Calculated properties

Within DFT-r2SCAN, Ra2LaTaO6 (space group C2/m) is found to have a formation energy relative to the convex hull of 0.0 meV/atom, an atomization energy per atom of 6.51 eV per atom, a density ρ of 8.60 g/cm3 and a ΔEf with SOC of -3.317 eV per atom.
Valence-band holes in NdCuW₂O₈ (space group P-1) was studied in DFT-HSE06, where its Seebeck coefficient S at T = 900 K and doping concentration 1e+18 cm⁻³ equals 769 μV/K, its Seebeck coefficient S at T = 900 K and doping concentration 1e+19 cm⁻³ equals 571 μV/K, its Seebeck coefficient S at T = 900 K and doping concentration 1e+20 cm⁻³ equals 372 μV/K and its Seebeck coefficient S at T = 900 K and doping concentration 1e+21 cm⁻³ equals 174 μV/K.
RbK₂AlSb₂ (space group Ibam) was studied in DFT-HSE06, where its computed band-gap energy equals 1.32 eV.
Within DFT-r2SCAN, ordered CaGe₀.₇₅Si₀.₂₅ (space group Pm) is found to have an E_form of -0.70 eV per atom.
Within DFT-r2SCAN, CoAg₄Sn (space group C2/m) is found to have a cell volume per atom of 17.4 Å³/atom.
Within r²SCAN+U, Sr6PuO8 (space group Fm-3m) is found to have a magnetic moment per atom of 0.27 μB per atom.
Y₂TiMnSi₂ (space group P-4m2) was studied in DFT-r2SCAN, where its mean imaginary part of the interband dielectric function from 800 to 2500 nm equals 22.
Within r²SCAN+rVV10, RbAgTiTe₃ (space group P2₁/m) is found to have a computed band-gap energy of 0.12 eV.